DFT results

DFT-r2SCAN run on DyMoB4 (Pbam), at 600 K finished: frequency at 50% cumulative lattice thermal conductivity = 79 1/cm, frequency at 90% cumulative lattice thermal conductivity = 203 1/cm